First-principles data

Compound; Space group; System; Theory; Result
hexagonal Ti4GeC3; P6_3/mmc; -; DFT (r2SCAN); total magnetic moment per atom 0.0 μ_B/atom
Sc2ZnSnO6; R3; -2% uniaxial strain along [0001]; DFT (PBEsol); "lowest zone-centre optic mode frequency (negative when imaginary) 120.2 cm-1; mean clamped-ion dielectric constant 4.762; long-wavelength index of refraction (isotropic average) 2.182; optical birefringence (extraordinary minus ordinary) -0.080"
Ba2CdF6; Immm; -; DFT (r2SCAN); heat of formation -3.6 eV per atom
rhombohedral ZnIn4As4S; R3m; -; PET-OMAD-S (machine-learned potential); "C44 20.94 GPa; Poisson's ratio from the Hill-averaged bulk and shear moduli 0.308; polycrystalline longitudinal elastic wave velocity v_l 4.030 km s⁻¹; isotropic aggregate V_S 2.124 km s⁻¹; Debye temperature from elastic wave velocities 236.7 K"
tetragonal Pt2AuGa2; P4/mbm; -; DFT (r2SCAN); "bandwidth of hyperbolic dispersion 0.00 eV; average interband contribution to Im(ε) in the 800–2500 nm range 25"
tetragonal BiMnPa2O8; I-4; -; DFT (r2SCAN); average volume per atom 13 Å³ per atom
TaPd; R-3m; -; SevenNet-0 (machine-learned potential); Debye temperature from elastic wave velocities 202.8 K
Ni4Pd5; I4/mmm; -; DFT (r2SCAN); heat of formation 0.0 eV per atom
tetragonal SrNiRuP2; I-4m2; -; DFT (r2SCAN); "zz component of the Sr electric-field-gradient tensor in its principal axis system -2.46 ×10²¹ V/m²; asymmetry parameter η of the Sr EFG tensor 0.00; Sr quadrupolar coupling constant C_Q (absolute value) 18.1 MHz; highest zero-field quadrupole resonance frequency of the Sr nuclei 3.02 MHz; zz component of the Ni electric-field-gradient tensor in its principal axis system 0.04 ×10²¹ V/m²; zz component of the Ru electric-field-gradient tensor in its principal axis system -0.73 ×10²¹ V/m²"
monoclinic MoGa3; C2/m; -; DFT (r2SCAN); average volume per atom 15 Å³ per atom
zincblende indium(III) phosphide; -; nitrogen in an interstitial position (N_i); r2SCAN+rVV10 with HSE06 band edges; "number of singly occupied orbitals in the 0 charge state 1; number of singly occupied orbitals in the -1 charge state 0.00"
Ag2CdGeS4; I-4; (110) surface; r2SCAN+rVV10; specific surface energy 0.6 J m-2
Sc4Ti2Ge3N3; C2/c; -; DFT (r2SCAN); heat of formation -1.4 eV per atom
orthorhombic Sn4BiSb; Pmmm; -; r2SCAN+rVV10; calculated bandgap energy 0.0 eV
cubic SrLa2O4; Fd-3m; chromium on the lanthanum site (Cr_La); hybrid DFT (HSE06); "acceptor level (-1/0) above E_v 3.60 eV; acceptor level (-1/0) below E_c 1.54 eV; transition level (-3/-1) above E_v 4.83 eV; transition level (-3/-1) below E_c 0.31 eV"
monoclinic Ag2ZnSnS3; C2/c; -; r2SCAN+rVV10; average volume per atom 22 Å³ per atom